First-principles data

crystal  symmetry  case  method  result
BaCaMgTe3  Cmcm  -3% biaxial strain in the (100) plane  r2SCAN  lowest optical phonon at the zone centre (negative if imaginary) 29.86 cm⁻¹; mean electronic relative permittivity 6.004; long-wavelength refractive index (mean over directions) 2.450
SrPtPdGa2  I-4m2  -  PBEsol  lowest optical phonon at the zone centre (negative if imaginary) 93.45 cm⁻¹